Calculated properties

Compound; Space group; Method; Bulk modulus [GPa]
Sr5SiSb2; Pnma; r²SCAN+rVV10; 30